Crystal & Space group & System & Theory & Remark & Result & experimental value \\
\hline
Mg2MnNi3 & P63/mmc & - & r2SCAN & - & E_hull 0.0 meV per atom; atomisation energy per atom 3.63 eV/atom; density of states at the Fermi level 0.44 per eV per atom; bare electronic specific heat coefficient γ 6.18 mJ/(mol K²); D_calc 5.73 g/cm³ & - \\
Ti(SO3)2 & P21/c & - & r²SCAN+U & - & C_v(50 K) 27.0 J/(mol K); C_v(100 K) 65.7 J/(mol K); C_v(200 K) 120.6 J/(mol K); C_v(298 K) 153.9 J/(mol K); C_v(600 K) 198.9 J/(mol K); C_v(1000 K) 214.2 J/(mol K) & - \\
rhombohedral LaCuO3 & - & - & PBEsol+DMFT & - & electronic specific heat coefficient C_el/T 3.705 mJ/(mol K²) & - \\
lanthanum diarsenide (LaAs2) & Cmce, orthorhombic & - & r²SCAN+rVV10 & - & E_hull 65 meV per atom; atomisation energy per atom 4.64 eV/atom; density of states at the Fermi level 0.36 per eV per atom; bare electronic specific heat coefficient γ 2.58 mJ/(mol K²); D_calc 6.44 g/cm³ & LaAs2 (high-temperature LaAs2 type (above 750 C), C2/c): density = 6.389 g/cm³ (B2/b setting, gamma = 135.16 deg, X-ray diffraction) \\
ScVP & P4/nmm, tetragonal & - & r2SCAN & - & E_hull 0.0 meV per atom; atomisation energy per atom 5.21 eV/atom; density of states at the Fermi level 0.50 per eV per atom; bare electronic specific heat coefficient γ 3.54 mJ/(mol K²); D_calc 4.60 g/cm³ & - \\
Sr4Pd2Al3 & C2/m, monoclinic & - & r2SCAN & - & E_hull 62 meV per atom; atomisation energy per atom 3.37 eV/atom; density of states at the Fermi level 0.55 per eV per atom; bare electronic specific heat coefficient γ 11.61 mJ/(mol K²); D_calc 4.18 g/cm³ & - \\
TaCrPt14 & P4/mmm, tetragonal & - & r2SCAN & - & E_hull 31 meV per atom; atomisation energy per atom 6.00 eV/atom; density of states at the Fermi level 0.97 per eV per atom; bare electronic specific heat coefficient γ 36.5 mJ/(mol K²); D_calc 20.16 g/cm³; energy of formation including the spin-orbit interaction -0.297 eV/atom & - \\
Pd3Ag2Sn & P2/m & (001) surface, 6.9 Å film & PBEsol+DMFT & - & electronic specific heat coefficient C_el/T 5.034 mJ/(mol K²) & - \\
Ba7Nb6O21 & R-3m, rhombohedral & - & r2SCAN & - & E_hull 0.0 meV per atom; atomisation energy per atom 6.49 eV/atom; density of states at the Fermi level 0.12 per eV per atom; bare electronic specific heat coefficient γ 9.9 mJ/(mol K²); D_calc 6.37 g/cm³ & - \\
Ag5Zn6Al & Immm & - & r2SCAN & - & E_hull 38 meV per atom; atomisation energy per atom 2.24 eV/atom; density of states at the Fermi level 0.26 per eV per atom; bare electronic specific heat coefficient γ 7.2 mJ/(mol K²); D_calc 8.59 g/cm³ & - \\
Co4Ti3Ni & Im-3m, cubic & - & PBEsol+DMFT & - & electronic specific heat coefficient C_el/T 34.320 mJ/(mol K²) & - \\
Y3Ru2Tl & P4/mmm, tetragonal & - & r2SCAN & - & E_hull 3 meV per atom; atomisation energy per atom 4.91 eV/atom; density of states at the Fermi level 0.51 per eV per atom; bare electronic specific heat coefficient γ 7.20 mJ/(mol K²); D_calc 8.41 g/cm³; energy of formation including the spin-orbit interaction -0.426 eV/atom & - \\
Ru2W3CN4 & P3m1, trigonal & - & PBEsol+DMFT & - & electronic specific heat coefficient C_el/T 24.79 mJ/(mol K²) & - \\
Fe3GaAl2 & P4/mmm, tetragonal & - & PBEsol+DMFT & - & electronic specific heat coefficient C_el/T 34.920 mJ/(mol K²) & - \\
Sr2Zn5Ge & Cmcm & - & r2SCAN & - & E_hull 69 meV per atom; atomisation energy per atom 2.18 eV/atom; density of states at the Fermi level 0.58 per eV per atom; bare electronic specific heat coefficient γ 10.88 mJ/(mol K²); D_calc 5.63 g/cm³ & - \\
Hf2RhAu3 & P4mm, tetragonal & - & PBEsol+DMFT & - & electronic specific heat coefficient C_el/T 6.762 mJ/(mol K²) & - \\
CrRuP & P-62m, hexagonal & - & r2SCAN & - & E_hull 50 meV per atom; atomisation energy per atom 4.97 eV/atom; density of states at the Fermi level 0.39 per eV per atom; bare electronic specific heat coefficient γ 2.73 mJ/(mol K²); D_calc 7.69 g/cm³ & - \\
ZrTaW & Imma, orthorhombic & - & r2SCAN & - & E_hull 13 meV per atom; atomisation energy per atom 7.26 eV/atom; density of states at the Fermi level 1.14 per eV per atom; bare electronic specific heat coefficient γ 8.07 mJ/(mol K²); D_calc 13.08 g/cm³; energy of formation including the spin-orbit interaction -0.056 eV/atom & - \\
VW5Al2 & P-4m2 & - & r2SCAN & - & E_hull 0.0 meV per atom; atomisation energy per atom 6.60 eV/atom; density of states at the Fermi level 0.32 per eV per atom; bare electronic specific heat coefficient γ 6.00 mJ/(mol K²); D_calc 14.12 g/cm³; energy of formation including the spin-orbit interaction -0.123 eV/atom & - \\
Co-Nb-B glass (15 at.% Nb and 7 at.% B, balance Co) & - & - & r2SCAN & a learned potential made the glass & phonon entropy S_ph (T = 300 K) 3.52 k_B per atom; E_ZPE 38.9 meV per atom & - \\
La4Ag2In5 & P2/m, monoclinic & - & r2SCAN & - & E_hull 114 meV per atom; atomisation energy per atom 3.54 eV/atom; density of states at the Fermi level 0.79 per eV per atom; bare electronic specific heat coefficient γ 20.6 mJ/(mol K²); D_calc 7.25 g/cm³ & - \\
Sc2PdSn & P2_1/m, monoclinic & - & r2SCAN & - & E_hull 28 meV per atom; atomisation energy per atom 4.67 eV/atom; density of states at the Fermi level 0.28 per eV per atom; bare electronic specific heat coefficient γ 2.68 mJ/(mol K²); D_calc 6.24 g/cm³; energy of formation including the spin-orbit interaction -0.814 eV/atom & - \\
LaRhTl & P-62m, hexagonal & - & r2SCAN & - & E_hull 0.0 meV per atom; atomisation energy per atom 4.47 eV/atom; density of states at the Fermi level 0.76 per eV per atom; bare electronic specific heat coefficient γ 5.37 mJ/(mol K²); D_calc 10.42 g/cm³; energy of formation including the spin-orbit interaction -0.676 eV/atom & - \\
ZrGe2O6 & P-31m, trigonal & - & r2SCAN & - & C_v(50 K) 12.6 J/(mol K); C_v(100 K) 47.7 J/(mol K); C_v(200 K) 117.9 J/(mol K); C_v(298 K) 159.3 J/(mol K); C_v(600 K) 204.3 J/(mol K); C_v(1000 K) 216.9 J/(mol K) & - \\
YbRuGe & P4/nmm, tetragonal & - & r2SCAN & - & E_hull 0.0 meV per atom; atomisation energy per atom 4.73 eV/atom; density of states at the Fermi level 1.19 per eV per atom; bare electronic specific heat coefficient γ 8.40 mJ/(mol K²); D_calc 9.70 g/cm³; energy of formation including the spin-orbit interaction -0.682 eV/atom & - \\
La3InAl8 & R3m, rhombohedral & - & r2SCAN & - & E_hull 113 meV per atom; atomisation energy per atom 3.96 eV/atom; density of states at the Fermi level 0.63 per eV per atom; bare electronic specific heat coefficient γ 17.9 mJ/(mol K²); D_calc 4.73 g/cm³ & - \\
Ta3FeCo7Sn & R3m, rhombohedral & - & PBEsol+DMFT & - & electronic specific heat coefficient C_el/T 60.40 mJ/(mol K²) & - \\
Sc5IrIn4 & P4/mmm & - & r2SCAN & - & E_hull 4 meV per atom; atomisation energy per atom 4.35 eV/atom; density of states at the Fermi level 0.45 per eV per atom; bare electronic specific heat coefficient γ 10.6 mJ/(mol K²); D_calc 6.87 g/cm³; energy of formation including the spin-orbit interaction -0.667 eV/atom & - \\
PtIn8O8 & Fm-3m, cubic & - & r2SCAN & - & C_v(50 K) 85 J/(mol K); C_v(100 K) 185 J/(mol K); C_v(200 K) 304 J/(mol K); C_v(298 K) 357 J/(mol K); C_v(600 K) 405 J/(mol K); C_v(1000 K) 416 J/(mol K) & - \\
BaBi3 & Pm-3m, cubic & - & r²SCAN+rVV10 & - & E_hull 47 meV per atom; atomisation energy per atom 3.03 eV/atom; density of states at the Fermi level 0.51 per eV per atom; bare electronic specific heat coefficient γ 4.84 mJ/(mol K²); D_calc 9.52 g/cm³; energy of formation including the spin-orbit interaction -0.592 eV/atom & - \\
TaNi2Te2 & Pnma & sheet, 1 layer & PBEsol+DMFT & - & electronic specific heat coefficient C_el/T 5.930 mJ/(mol K²) & - \\
La2TiPd3Sn4 & P-4m2, tetragonal & - & r2SCAN & - & E_hull 47 meV per atom; atomisation energy per atom 4.57 eV/atom; density of states at the Fermi level 0.42 per eV per atom; bare electronic specific heat coefficient γ 9.8 mJ/(mol K²); D_calc 8.05 g/cm³; energy of formation including the spin-orbit interaction -0.778 eV/atom & - \\